DFT results

compound & space group & theory & remark & result \\
\hline
CsAsF4 & No. 5 & DFT (r2SCAN) & - & unit cell volume 252.5 Å³; number of atoms in the cell 12 \\
AgNiSb2 & No. 164 & DFT (r2SCAN) & - & cell volume V 82.32 Å³; number of formula units Z 1 \\
SnCoLa2O6 & No. 225 & PET-OMat-S (machine-learned potential) & - & volume of the conventional unit cell 528.7 Å³; number of formula units Z 4 \\
RuPdGa2 & Cmmm & PET-OMAD-S (machine-learned potential) & - & volume of the unit cell 110.0 Å³; number of formula units Z 2 \\
HfZrN2 & P-3m1 & optB88-vdW & - & cell volume V 94.77 Å³; number of formula units Z 2 \\
defect stannite ZnGa2Se4 & I-42m & DFT (LDA) & - & unit cell volume (Z = 2) 322.4 Å³; volume per atom 23.03 Å³ \\
Co2SrGeP & No. 107 & MACE-MPA-0 (machine-learned potential) & - & unit cell volume 175.2 Å³; number of atoms in the cell 10 \\
NiRu2Sc3 & No. 65 & PET-OMat-S (machine-learned potential) & - & unit cell volume (12 atoms) 195.7 Å³ \\
Pt2BaP3 & No. 14 & DFT-PBEsol & - & cell volume V 532.0 Å³; number of atoms in the cell 24 \\
PdBaTe & No. 109 & N12 & - & conventional cell volume (12 atoms) 343.2 Å³; volume per atom 28.60 Å³ \\
CdPd3 & No. 166 & optPBE-vdW & - & volume of the conventional unit cell (hexagonal axes) 198.6 Å³; number of atoms in the cell 12 \\
Ni2ScSi2 & No. 139 & optPBE-vdW & - & cell volume (10 atoms) 141.4 Å³ \\
HgPoS2 & No. 166 & optB86b-vdW & - & cell volume (hexagonal axes, Z = 3) 334.7 Å³ \\
Sc4AsO4 & No. 87 & MACE-MPA-0 (machine-learned potential) & - & unit cell volume 243.0 Å³; number of formula units Z 2 \\
hexagonal InNi2 & No. 194 & DFT-PBEsol & - & cell volume V (Z = 2) 80.79 Å³ \\
B1 NaF & - & r2SCAN+rVV10 & - & cell volume 95.52 Å³; number of atoms in the cell 8; volume per atom 11.94 Å³ \\
PdCuSr2Cl8 & No. 69 & TM & not the ground state & conventional cell volume (48 atoms) 1186 Å³; volume per atom 24.72 Å³ \\
MoRh2 & Cmcm & SevenNet-l3i5 (machine-learned potential) & - & cell volume (Z = 4) 178.1 Å³ \\
LiAgInCl3 & Imm2 & DFT-PBEsol & - & unit cell volume 275.8 Å³; number of atoms in the cell 12 \\
ZnMgO2 & No. 8 & DFT (r2SCAN) & - & conventional cell volume 378.4 Å³; number of formula units Z 8 \\
Fe6GeSb3 & No. 160 & DFT (r2SCAN) & - & unit cell volume (hexagonal axes) 486.0 Å³; number of formula units Z 3; volume per atom 16.20 Å³ \\
Ga2In3P3Sb2 & No. 160 & DFT-PBEsol & - & unit cell volume (hexagonal axes) 798.6 Å³; number of formula units Z 3; volume per atom 26.62 Å³ \\
Fe2Cs7F11 & No. 65 & r2SCAN+U & - & conventional cell volume 881.2 Å³; number of atoms in the cell 40; volume per atom 22.03 Å³ \\
CuAu2Y3Mg3 & No. 189 & DFT-PBEsol & - & unit cell volume (Z = 1) 194.4 Å³ \\